Simulation summary

PBEsol+DMFT run on ZnIr2Fe in P4/mmm, (001) biaxial strain, ε = +3% finished: coefficient of the T-linear term in the electronic heat capacity = 41.16 mJ/(mol K²)
PBEsol+DMFT run on Ag5Nb in P4/mmm, lattice fixed to that of ZrAg5 finished: coefficient of the T-linear term in the electronic heat capacity = 8.934 mJ/(mol K²)
PBEsol+DMFT run on Au2Mo3 in I4/mmm, lattice fixed to that of Ta3Au2 finished: coefficient of the T-linear term in the electronic heat capacity = 8.660 mJ/(mol K²)
PBEsol+DMFT run on Ru3FeSc2C2P2 in Cm finished: coefficient of the T-linear term in the electronic heat capacity = 10.33 mJ/(mol K²)
PBEsol+DMFT run on VZrS2Se2 in P2/m, two-dimensional structure, 2-layer finished: coefficient of the T-linear term in the electronic heat capacity = 27.078 mJ/(mol K²)
PBEsol+DMFT run on Ni2SeS3 in P-3m1 finished: coefficient of the T-linear term in the electronic heat capacity = 7.794 mJ/(mol K²)
PBEsol+DMFT run on SrCa2Ni9 in R-3m finished: coefficient of the T-linear term in the electronic heat capacity = 70.85 mJ/(mol K²)
PBEsol+DMFT run on PdNb2 in I4/mcm finished: coefficient of the T-linear term in the electronic heat capacity = 10.371 mJ/(mol K²)
PBEsol+DMFT run on PdNiCo2 in P2_1/m, lattice fixed to that of Co2NiCu finished: coefficient of the T-linear term in the electronic heat capacity = 60.72 mJ/(mol K²)
PBEsol+DMFT run on IrPd3Co4 in Immm finished: coefficient of the T-linear term in the electronic heat capacity = 164.72 mJ/(mol K²)
PBEsol+DMFT run on Ni2PtRh in I-4m2 finished: coefficient of the T-linear term in the electronic heat capacity = 27.920 mJ/(mol K²)
PBEsol+DMFT run on Ti2InN in R3m finished: coefficient of the T-linear term in the electronic heat capacity = 6.488 mJ/(mol K²)
PBEsol+DMFT run on V2HfSnS8 in P2/m finished: coefficient of the T-linear term in the electronic heat capacity = 59.80 mJ/(mol K²)
PBEsol+DMFT run on Ti6CuSe2 in P-62m finished: coefficient of the T-linear term in the electronic heat capacity = 14.589 mJ/(mol K²)
PBEsol+DMFT run on Co2NbMg (110) in Fm-3m, slab thickness = 10.6 Å finished: coefficient of the T-linear term in the electronic heat capacity = 10.576 mJ/(mol K²)
PBEsol+DMFT run on Co16Ru4Zr3Hf in P-43m finished: coefficient of the T-linear term in the electronic heat capacity = 326.4 mJ/(mol K²)